We ran r²SCAN on monoclinic NbVO₅ (space group Cm) and found that its conventional cell volume (14 atoms) is 183.5 Å³.